orthorhombic La6Ag5Zn [Immm, No. 71] / r2SCAN / states at the Fermi level per eV per atom of its element (La 5d) 1.16 / states at the Fermi level per eV per atom of its element (La 4f) 0.12 / states at the Fermi level per eV per atom of its element (Ag 4d) 0.072 / states at the Fermi level per eV per atom of its element (Zn 3d) 0.016
monoclinic Ba2Sr2PdAu2 [C2/m, No. 12] / r2SCAN / states at the Fermi level per eV per atom of its element (Ba 5d) 0.73 / states at the Fermi level per eV per atom of its element (Sr 4d) 0.58 / states at the Fermi level per eV per atom of its element (Pd 4d) 0.058 / states at the Fermi level per eV per atom of its element (Au 5d) 0.029
cubic Y10Mn13C18 [I-43m, No. 217] / r2SCAN / states at the Fermi level per eV per atom of its element (Y 4d) 0.070 / states at the Fermi level per eV per atom of its element (Mn 3d) 0.18 / states at the Fermi level per eV per atom of its element (C 2p) 0.043
triclinic Ag4Br2Cl5 [P-1, No. 2] / r2SCAN+rVV10 / states at the Fermi level per eV per atom of its element (Ag 4d) 0.42 / states at the Fermi level per eV per atom of its element (Br 4p) 0.70 / states at the Fermi level per eV per atom of its element (Cl 3p) 0.35